[PET-OMat-S (machine-learned potential)] Al3Co2Ni [P4/mmm]: lowest Γ-point phonon frequency excluding acoustic modes (imaginary reported as negative) = 154.4 cm-1
[r2SCAN] In3Al2P4Sb [R3m], +1.5% biaxial strain in the (0001) plane: lowest Γ-point phonon frequency excluding acoustic modes (imaginary reported as negative) = 33.45 cm-1
[r2SCAN] TiSiO4 [Cmmm], [010], [001] shear strain component = +4.5%: lowest Γ-point phonon frequency excluding acoustic modes (imaginary reported as negative) = 151.1 cm-1, mean κ_lat (T = 300 K) = 26.21 W/(m·K), average κ_L at 300 K (isotopically pure) = 26.42 W/(m·K)
[PBEsol] WBaAs3 [C2/m], pressure: 4.5 GPa: lowest Γ-point phonon frequency excluding acoustic modes (imaginary reported as negative) = 55.37 cm-1
[r2SCAN] SrCaMgP2 [Cmc21]: lowest Γ-point phonon frequency excluding acoustic modes (imaginary reported as negative) = 91.13 cm-1, mean κ_lat (T = 300 K) = 3.339 W/(m·K), average κ_L at 300 K (isotopically pure) = 3.370 W/(m·K)
[r2SCAN] NbLaS4 [P2/c]: lowest Γ-point phonon frequency excluding acoustic modes (imaginary reported as negative) = 70.05 cm-1, mean clamped-ion dielectric constant = 8.958, long-wavelength refractive index n_∞ averaged over polarisation directions = 2.993
[PBEsol] Cu2PbSrP2 [P-3m1], fixed SrPbCu2As2 cell: lowest Γ-point phonon frequency excluding acoustic modes (imaginary reported as negative) = 47.23 cm-1
[HSE06] Mo6Nb [R-3m]: lowest Γ-point phonon frequency excluding acoustic modes (imaginary reported as negative) = 188.6 cm-1
[HSE06] Cs2Al2P2S [C2/m], +2% biaxial strain in the (001) plane, other dimensions held: lowest Γ-point phonon frequency excluding acoustic modes (imaginary reported as negative) = 47.81 cm-1
[HSE06] Al3InSb4 [P3m1], +1% biaxial strain parallel to (11-20): lowest Γ-point phonon frequency excluding acoustic modes (imaginary reported as negative) = 36.26 cm-1
[HSE06] PdS2F [C222_1]: lowest Γ-point phonon frequency excluding acoustic modes (imaginary reported as negative) = 105.8 cm-1
[PBEsol] V3C2N [Immm], +1.5% biaxial strain parallel to (001): lowest Γ-point phonon frequency excluding acoustic modes (imaginary reported as negative) = 80.32 cm-1
[PBEsol] Sn2GeSi7 [R3m]: lowest Γ-point phonon frequency excluding acoustic modes (imaginary reported as negative) = 44.89 cm-1, mean κ_lat (T = 300 K) = 35.36 W/(m·K), basal-plane (⊥ c) lattice thermal conductivity at T = 300 K = 42.93 W/(m·K), c-axis lattice thermal conductivity at 300 K = 20.21 W/(m·K), average κ_L at 300 K (isotopically pure) = 40.29 W/(m·K)
[r2SCAN] MgP4 [P2_1/c], pressure: 5 GPa: lowest Γ-point phonon frequency excluding acoustic modes (imaginary reported as negative) = 137.7 cm-1, mean κ_lat (T = 300 K) = 11.99 W/(m·K), average κ_L at 300 K (isotopically pure) = 12.14 W/(m·K)
[PBEsol] TaCuNa2S4 [I-42m]: lowest Γ-point phonon frequency excluding acoustic modes (imaginary reported as negative) = 63.78 cm-1, mean clamped-ion dielectric constant = 5.805, long-wavelength refractive index n_∞ averaged over polarisation directions = 2.409
[r2SCAN] TeO3 [R-3c], +0.8% biaxial strain parallel to (10-10): lowest Γ-point phonon frequency excluding acoustic modes (imaginary reported as negative) = 220.3 cm-1, mean clamped-ion dielectric constant = 4.597, long-wavelength refractive index n_∞ averaged over polarisation directions = 2.144
[MACE-MPA-0+D3(BJ) (machine-learned potential)] LaCa3NP2 [Immm]: lowest Γ-point phonon frequency excluding acoustic modes (imaginary reported as negative) = 30.70 cm-1
[rev-vdW-DF2] PtZrHfSe6 [P3m1]: lowest Γ-point phonon frequency excluding acoustic modes (imaginary reported as negative) = 22.99 cm-1
[r2SCAN] Pd2AuMg [P4/mmm]: lowest Γ-point phonon frequency excluding acoustic modes (imaginary reported as negative) = 103.5 cm-1
[PBEsol] Cu3Pt2 [R-3m], -1.2% biaxial strain parallel to (0001): lowest Γ-point phonon frequency excluding acoustic modes (imaginary reported as negative) = 45.70 cm-1
[SOGGA11] Hg2CdMgS4 [I-42m]: lowest Γ-point phonon frequency excluding acoustic modes (imaginary reported as negative) = 32.58 cm-1
[r2SCAN] Nb5Ru [Cmmm]: lowest Γ-point phonon frequency excluding acoustic modes (imaginary reported as negative) = 117.4 cm-1
[HSE06+D3] SnH4 [C2/c], pressure: 1 GPa: lowest Γ-point phonon frequency excluding acoustic modes (imaginary reported as negative) = 33.88 cm-1
[PET-OMAD-S (machine-learned potential)] CuAu3 [I4/mmm], (100)-plane biaxial strain: +2.4%, cell clamped out of plane: lowest Γ-point phonon frequency excluding acoustic modes (imaginary reported as negative) = 66.87 cm-1
[HSE06] AgPtZn2 [P4/mmm]: lowest Γ-point phonon frequency excluding acoustic modes (imaginary reported as negative) = 66.86 cm-1
[PBEsol] Co3Ni [Pm-3m]: lowest Γ-point phonon frequency excluding acoustic modes (imaginary reported as negative) = 182.4 cm-1
[PBEsol] CrPd2Ag [P4/mmm]: lowest Γ-point phonon frequency excluding acoustic modes (imaginary reported as negative) = 133.4 cm-1
[r2SCAN] IrPS [P2_13]: lowest Γ-point phonon frequency excluding acoustic modes (imaginary reported as negative) = 139.2 cm-1, mean clamped-ion dielectric constant = 13.02, long-wavelength refractive index n_∞ averaged over polarisation directions = 3.608, linear birefringence (e-ray index minus o-ray index) = 0.000
[PBEsol] RuLu2LiO6 [P2_1/c], ε_[010] = -2.4%, uniaxial: lowest Γ-point phonon frequency excluding acoustic modes (imaginary reported as negative) = 55.18 cm-1
[PET-OMat-S+D3(BJ) (machine-learned potential)] Hg2Ge2P3Sb [C2]: lowest Γ-point phonon frequency excluding acoustic modes (imaginary reported as negative) = 32.18 cm-1
[PBEsol] Sc2PSe [Pmmn]: lowest Γ-point phonon frequency excluding acoustic modes (imaginary reported as negative) = 95.26 cm-1
[PBEsol] Nb2MoAu [Fm-3m]: lowest Γ-point phonon frequency excluding acoustic modes (imaginary reported as negative) = 124.3 cm-1